First-principles data

Q: What does r²SCAN give for Pt$_{2}$InSb (P$\bar{6}$m2)?
A: The formation energy is -0.57 eV/atom.